SCAN run on In2AsPS6 (No. 47) (remark: doubtful: it includes the strain energy of another functional's geometry) finished: configurational energy (Imm2 ordering taken as zero) = 0.570 meV atom⁻¹
r²SCAN run on CuCo4GaS8 (No. 216) finished: ω_max = 420 cm⁻¹, mean phonon frequency = 276 cm⁻¹, Debye temperature from the mean lattice vibrational frequency = 529 K, maximum phonon gap width Δω_max = 16 cm⁻¹, zero-point energy = 51.2 meV atom⁻¹, constant-volume specific heat capacity at 298 K = 0.477 J/(g K)
r²SCAN run on Sr2Pt4SnSi3 (P-4m2) finished: main component Vzz of the EFG tensor at Sr = 3.04 ×10²¹ V/m², (Vxx − Vyy)/Vzz at the Sr site = 0.05, magnitude of CQ(Sr) = 22.5 MHz, highest pure quadrupole resonance frequency of strontium = 3.74 MHz, main component Vzz of the EFG tensor at Sn = -15.9 ×10²¹ V/m², (Vxx − Vyy)/Vzz at the Sn site = 0.00
r²SCAN+rVV10 with HSE06 band edges run on NaI(110)/Cu2S(100) finished: VBM of NaI relative to Cu2S = -1.18 eV, CBM of NaI relative to Cu2S = 1.97 eV